Computed values

a model fitted to full electron-phonon transport (PBEsol, on bands fitted to HSE06's, with spin-orbit coupling) predicts that arsenopyrite-type RuAsS has a p-type PF_max (averaged over directions, model fitted to full electron-phonon matrix elements) of 20 μW/(cm K²). a model fitted to full electron-phonon transport (PBEsol, on bands fitted to HSE06's, with spin-orbit coupling) predicts that Al3CuP2Te2 [P-4m2, tetragonal] (remark: not converged) has a p-type PF_max (averaged over directions, model fitted to full electron-phonon matrix elements) of 11 μW/(cm K²).